Mo4C3Si in Pmm2; MS-PBEl; unit cell volume (8 atoms): 92.12 Å³
skutterudite CeRu4P12; revTPSS; cell volume V (34 atoms): 515.8 Å³
VW2Al8 in #12; DFT (r2SCAN); conventional cell volume (22 atoms): 324.9 Å³
Tl2In3Br3I2 in C2/m; PET-OMAD-S (machine-learned potential); unit cell volume (Z = 2): 734.4 Å³
Pb4SSeTe2 in #156; r2SCAN+SOC; conventional cell volume: 315.0 Å³; number of atoms in the cell: 8; volume per atom: 39.38 Å³
Li4CuBr5 in #160; DFT-PBEsol; volume of the unit cell (hexagonal axes): 713.0 Å³; number of atoms in the cell: 30; volume per atom: 23.77 Å³
Cs4Ca4SbPAs2 in #107; DFT (LDA); conventional cell volume: 849.2 Å³; number of atoms in the cell: 24
ScGaInAlN4 in #6; hybrid DFT (HSE06); cell volume: 102.3 Å³; number of formula units Z: 1
Sc4Ag2HgAl in #12; hybrid DFT (HSE06); unit-cell volume: 327.4 Å³; number of formula units Z: 2; volume per atom: 20.46 Å³
AlGa4Sb3Se3 in Pmm2; DFT (r2SCAN); unit-cell volume (11 atoms): 311.4 Å³
(AsCl3)(AsOCl3) in #8; r2SCAN+rVV10; cell volume (18 atoms): 542.5 Å³
Sb4AlNAs4 in #82; DFT (r2SCAN); conventional cell volume: 498.9 Å³; number of atoms in the cell: 20